Calculations on Pd7Co (space group Fm-3m) with HSE06 yield a cell volume (Z = 4) of 472.8 Å³ and a volume per atom of 14.78 Å³.
With PBE, we obtain for Pb2RuSnO6 (space group P4/mmm) a cell volume V (10 atoms) of 133.5 Å³.
Calculations on chalcopyrite Ga2SbAs with PBEsol yield a unit-cell volume of 407.1 Å³ and a number of formula units Z of 4.
With PET-OMat-S (machine-learned potential), we obtain for LaAlO3 (space group I4/mcm) a volume of the unit cell of 222.5 Å³ and a number of atoms in the cell of 20.
With r²SCAN, we obtain for TaVN (space group P3m1) a volume of the conventional unit cell (3 atoms) of 35.92 Å³.
With r²SCAN, we obtain for KAgSb (space group P4/nmm) a conventional cell volume (Z = 2) of 181.6 Å³.
Calculations on K2HgNiF6 (space group Fm-3m) with r²SCAN yield a cell volume (Z = 4) of 614.4 Å³.
Calculations on SnPd (space group Pnma) with r²SCAN yield a unit cell volume (8 atoms) of 155.9 Å³.